First-principles data

DFT (r2SCAN) run on cubic La₃Cu₃Sb₄ (No. 220), T = 600 K finished: cubic-to-harmonic force ratio in percent at classical thermal displacements = 23, Γ_4ph as a percentage of Γ_total for heat-carrying phonons = 12, coherence contribution to lattice thermal conductivity in percent = 21